First-principles data

Ta4WRe (space group P4/mmm) by HSE → conventional cell volume 101.7 Å³, number of formula units Z 1
Sc2PbH2 (space group P63/mmc) by r²SCAN → conventional cell volume 152.4 Å³, number of atoms in the cell 10, volume per atom 15.24 Å³
W3Se2Te4 (space group P-6m2) by r²SCAN+rVV10 → conventional cell volume 222.1 Å³, number of atoms in the cell 9
Ni8In (space group I4/mmm) by GGA-PBEsol → conventional cell volume (18 atoms) 203.1 Å³
P2AsSe2 (space group C2/m) by rev-vdW-DF2 → conventional cell volume (20 atoms) 430.6 Å³, volume per atom 21.53 Å³
NiCo2Al2 (space group P3m1) by MACE-MPA-0 (machine-learned potential) → conventional cell volume (Z = 1) 66.09 Å³
Ba3W2O9 (space group R-3c) by PET-OMAD-S (machine-learned potential) → conventional cell volume (hexagonal axes, 84 atoms) 1226 Å³
Cs2MnCl6 (space group Fm-3m) by r²SCAN+rVV10 → conventional cell volume 1027 Å³, number of formula units Z 4, volume per atom 28.54 Å³